DFT results

PtAg3 (space group Pm-3m), +3% uniaxial strain along [111], other dimensions held by PET-OMAD-S (machine-learned potential) -> lowest zone-centre optic mode frequency (negative when imaginary) 103.6 cm-1